{"formula": "Br4CaSr", "sg": "Cmmm", "xc": "PBEsol", "unit cell volume (12 atoms) [Å³]": 423.9}
{"formula": "CoNiSi4", "sg": "P4/mmm", "xc": "GFN1-xTB (tight binding)", "unit cell volume [Å³]": 84.96, "number of atoms in the cell": 6}
{"formula": "PW", "sg": "P-6m2", "xc": "optB88-vdW", "unit cell volume [Å³]": 29.58, "number of atoms in the cell": 2, "volume per atom [Å³]": 14.79}
{"formula": "Fe3Ge", "sg": "Pm-3m", "xc": "r²SCAN", "unit cell volume [Å³]": 49.25, "number of formula units Z": 1}
{"formula": "CNbRuZr", "sg": "P-6m2", "xc": "LDA", "unit cell volume (Z = 2) [Å³]": 111.1}
{"formula": "Ba2FeLiN3Zn", "sg": "Cc", "xc": "r²SCAN", "unit cell volume (32 atoms) [Å³]": 572.2, "volume per atom [Å³]": 17.88}
{"formula": "Ga3P2Sb", "sg": "I-4m2", "xc": "r²SCAN", "unit cell volume (Z = 2) [Å³]": 274.4}
{"formula": "AgMn3N", "sg": "P-4m2", "xc": "MACE-MPA-0 (machine-learned potential)", "remark": "doubtful", "unit cell volume [Å³]": 61.96, "number of formula units Z": 1}
{"formula": "Al3Ga2PSb4", "sg": "Cm", "xc": "HSE06", "unit cell volume (20 atoms) [Å³]": 544.2}
{"formula": "HfNPZn", "sg": "R-3m", "xc": "r²SCAN", "unit cell volume (hexagonal axes) [Å³]": 356.6, "number of formula units Z": 6}
{"formula": "DySe2", "sg": "P4/nmm", "xc": "r²SCAN", "unit cell volume [Å³]": 136.3, "number of atoms in the cell": 6}
{"formula": "CdHgS4Zn2", "sg": "Ama2", "xc": "PBEsol", "unit cell volume [Å³]": 704.3, "number of formula units Z": 4}
{"formula": "Lu3Se4Cl", "sg": "Cc", "xc": "PBE", "unit cell volume [Å³]": 897.0, "number of atoms in the cell": 32}
{"formula": "CdMgPbSnTe4", "sg": "P2/m", "xc": "r²SCAN", "unit cell volume (8 atoms) [Å³]": 244.4, "volume per atom [Å³]": 30.56}
{"formula": "B6CoCr9", "sg": "I4/m", "xc": "r²SCAN", "unit cell volume [Å³]": 292.5, "number of formula units Z": 2}
{"formula": "Ag2In", "sg": "P6_3/mmc", "xc": "optB86b-vdW", "unit cell volume [Å³]": 113.9, "number of formula units Z": 2}
{"formula": "O2Sn", "sg": "P6_222", "xc": "PBE+D3", "unit cell volume [Å³]": 204.8, "number of formula units Z": 3}
{"formula": "Cs2CuNi3F12", "sg": "R-3m", "xc": "r2SCAN+U", "unit cell volume (hexagonal axes, Z = 3) [Å³]": 789.5, "volume per atom [Å³]": 14.62}
{"formula": "hcp In", "xc": "BLYP", "unit cell volume (2 atoms) [Å³]": 63.03}
{"formula": "TbInO3", "sg": "P63cm", "xc": "r²SCAN", "unit cell volume (30 atoms) [Å³]": 423.6}
{"formula": "Ga3PAs2", "sg": "P3m1", "xc": "r²SCAN", "unit cell volume (6 atoms) [Å³]": 131.4}
{"formula": "CScTeY", "sg": "P6_3mc", "xc": "LDA", "unit cell volume (8 atoms) [Å³]": 151.7}
{"formula": "FeLa2NiO6", "sg": "R-3", "xc": "PET-OMat-S (machine-learned potential)", "unit cell volume (hexagonal axes, 30 atoms) [Å³]": 362.4}
{"formula": "K2Li4SbAs", "sg": "Pmm2", "xc": "r²SCAN", "unit cell volume (8 atoms) [Å³]": 203.6}
{"formula": "Al2CaZn4", "sg": "I4/mmm", "xc": "PBEsol", "unit cell volume [Å³]": 236.1, "number of formula units Z": 2, "volume per atom [Å³]": 16.87}
{"formula": "Li3MnIrO5", "sg": "C2/m", "xc": "r²SCAN", "unit cell volume (Z = 4) [Å³]": 355.6}
{"formula": "LuSc5N6", "sg": "P-3m1", "xc": "PET-MAD-S 1.6 (machine-learned potential)", "unit cell volume (Z = 1) [Å³]": 138.5}
{"formula": "LiTaTi2", "sg": "P4/mmm", "xc": "PET-OMat-S (machine-learned potential)", "unit cell volume (4 atoms) [Å³]": 71.94}
{"formula": "Br4K2RbTl", "sg": "P2/m", "xc": "PBEsol", "unit cell volume [Å³]": 290.8, "number of formula units Z": 1}
{"formula": "Al3CaGe2La2Pt", "sg": "Amm2", "xc": "MS-PBEl", "unit cell volume [Å³]": 394.5, "number of atoms in the cell": 18}
{"formula": "rock-salt NY", "sg": "Fm-3m", "xc": "PBEsol", "unit cell volume (8 atoms) [Å³]": 114.4, "volume per atom [Å³]": 14.30}
{"formula": "1T-MnSe2", "xc": "r2SCAN+rVV10", "unit cell volume (Z = 1) [Å³]": 62.59}